Simulation summary

- Mn₂PS₆ [P3̄1m, #162]: r²SCAN+rVV10 modulus of elasticity in shear 30.9 GPa, elastic modulus 74.9 GPa, Poisson's ratio 0.21, density 3.42 g/cm³, inverse volume compressibility 29.3 GPa, universal anisotropy factor AU 7.7